Computed values

When intermetallic HfNb6Mo2 in C2/m, monoclinic is calculated with r2SCAN, the elastic constant C44 is 21.4 GPa, the elastic constant C55 is 47.4 GPa, the elastic constant C66 is 30.8 GPa, the elastic constant C15 is 19.0 GPa, the elastic constant C25 is 14.6 GPa and the elastic constant C35 is -25.6 GPa.